{"compound": "hexagonal MnCoGe", "space_group": "No. 189", "method": "DFT-r2SCAN", "resistivity times mean free path along worst axis [×10⁻¹⁶ Ω m²]": 20.8, "spin polarisation of current [%]": 84}
{"compound": "omega-phase Zr", "method": "DFT-r2SCAN", "resistivity times mean free path along worst axis [×10⁻¹⁶ Ω m²]": 14.3}
{"compound": "tetragonal Ca2InSn", "space_group": "No. 123", "method": "DFT-r2SCAN", "resistivity times mean free path along worst axis [×10⁻¹⁶ Ω m²]": 24.4}
{"compound": "tetragonal NbCo2Zn", "space_group": "No. 123", "method": "DFT-r2SCAN", "resistivity times mean free path along worst axis [×10⁻¹⁶ Ω m²]": 17.2}
{"compound": "trigonal YHgTc2O8", "space_group": "No. 164", "method": "r2SCAN+rVV10", "resistivity times mean free path along worst axis [×10⁻¹⁶ Ω m²]": 135, "spin polarisation of current [%]": 99}
{"compound": "tetragonal Y2MgRu5Si2", "space_group": "No. 127", "method": "DFT-r2SCAN", "resistivity times mean free path along worst axis [×10⁻¹⁶ Ω m²]": 21.1}
{"compound": "hexagonal SnTa3S8", "space_group": "No. 186", "method": "DFT-r2SCAN", "resistivity times mean free path along worst axis [×10⁻¹⁶ Ω m²]": 134}
{"compound": "rhombohedral Tl4AgPu3S8", "space_group": "No. 166", "method": "r2SCAN+rVV10", "resistivity times mean free path along worst axis [×10⁻¹⁶ Ω m²]": 158, "spin polarisation of current [%]": 100}
{"compound": "tetragonal Pt15Zn4Sb", "space_group": "No. 123", "method": "DFT-r2SCAN", "resistivity times mean free path along worst axis [×10⁻¹⁶ Ω m²]": 24.7}
{"compound": "orthorhombic Lu3Ni2Ge3", "space_group": "No. 63", "method": "DFT-r2SCAN", "resistivity times mean free path along worst axis [×10⁻¹⁶ Ω m²]": 44.3}
{"compound": "Ba8PdPtAg2", "space_group": "P2/m", "method": "DFT-r2SCAN", "resistivity times mean free path along worst axis [×10⁻¹⁶ Ω m²]": 61.2}
{"compound": "rhombohedral Cu6Au", "space_group": "No. 166", "method": "DFT-r2SCAN", "resistivity times mean free path along worst axis [×10⁻¹⁶ Ω m²]": 8.38}
{"compound": "rhombohedral Am3O3S", "space_group": "No. 148", "method": "DFT-r2SCAN", "resistivity times mean free path along worst axis [×10⁻¹⁶ Ω m²]": 132, "spin polarisation of current [%]": 100}
{"compound": "Ba5Sb", "space_group": "C2/m", "method": "DFT-r2SCAN", "resistivity times mean free path along worst axis [×10⁻¹⁶ Ω m²]": 58.0, "spin polarisation of current [%]": -1}
{"compound": "hexagonal BaMgCu", "space_group": "No. 189", "method": "DFT-r2SCAN", "resistivity times mean free path along worst axis [×10⁻¹⁶ Ω m²]": 26.1}
{"compound": "tetragonal Fe6CoRh", "space_group": "No. 123", "method": "DFT-r2SCAN", "resistivity times mean free path along worst axis [×10⁻¹⁶ Ω m²]": 12.8, "spin polarisation of current [%]": 53}
{"compound": "tetragonal ZrFe5Si3", "space_group": "No. 123", "method": "DFT-r2SCAN", "resistivity times mean free path along worst axis [×10⁻¹⁶ Ω m²]": 31.8}
{"compound": "CsSrMn2Cl8", "space_group": "P-3", "method": "r2SCAN+U+rVV10", "resistivity times mean free path along worst axis [×10⁻¹⁶ Ω m²]": 197, "spin polarisation of current [%]": 100}
{"compound": "tetragonal La5MgCu4", "space_group": "No. 123", "method": "DFT-r2SCAN", "resistivity times mean free path along worst axis [×10⁻¹⁶ Ω m²]": 19.4}
{"compound": "tetragonal Ag4Zn", "space_group": "No. 139", "method": "DFT-r2SCAN", "resistivity times mean free path along worst axis [×10⁻¹⁶ Ω m²]": 9.67}
{"compound": "orthorhombic VNiGe", "space_group": "No. 62", "method": "DFT-r2SCAN", "resistivity times mean free path along worst axis [×10⁻¹⁶ Ω m²]": 222}
{"compound": "orthorhombic Y2Al3Si", "space_group": "No. 25", "method": "DFT-r2SCAN", "resistivity times mean free path along worst axis [×10⁻¹⁶ Ω m²]": 29.4}
{"compound": "rhombohedral Ti3Fe8Si", "space_group": "No. 160", "method": "DFT-r2SCAN", "resistivity times mean free path along worst axis [×10⁻¹⁶ Ω m²]": 17.5, "spin polarisation of current [%]": 0.0}
{"compound": "orthorhombic AgAs", "space_group": "No. 19", "method": "DFT-r2SCAN", "resistivity times mean free path along worst axis [×10⁻¹⁶ Ω m²]": 422}
{"compound": "rhombohedral Ba6Pt2S", "space_group": "No. 148", "method": "DFT-r2SCAN", "resistivity times mean free path along worst axis [×10⁻¹⁶ Ω m²]": 42.0}
{"compound": "orthorhombic Zr2Pd8Si", "space_group": "No. 71", "method": "DFT-r2SCAN", "resistivity times mean free path along worst axis [×10⁻¹⁶ Ω m²]": 52.1}
{"compound": "Rb3CoAg2H9", "space_group": "R-3m", "method": "DFT-r2SCAN", "resistivity times mean free path along worst axis [×10⁻¹⁶ Ω m²]": 170, "spin polarisation of current [%]": -57}
{"compound": "hexagonal BaYPd4In2", "space_group": "No. 187", "method": "DFT-r2SCAN", "resistivity times mean free path along worst axis [×10⁻¹⁶ Ω m²]": 40.5}
{"compound": "tetragonal ZrNi4Ge2", "space_group": "No. 136", "method": "DFT-r2SCAN", "resistivity times mean free path along worst axis [×10⁻¹⁶ Ω m²]": 15.6}
{"compound": "GaSn2Ge", "space_group": "I-42d", "method": "DFT-r2SCAN", "resistivity times mean free path along worst axis [×10⁻¹⁶ Ω m²]": 19.7}
{"compound": "tetragonal Ca2Cu6As5", "space_group": "No. 139", "method": "DFT-r2SCAN", "resistivity times mean free path along worst axis [×10⁻¹⁶ Ω m²]": 31.3}
{"compound": "hexagonal La3CuAg2In3", "space_group": "No. 189", "method": "DFT-r2SCAN", "resistivity times mean free path along worst axis [×10⁻¹⁶ Ω m²]": 45.9}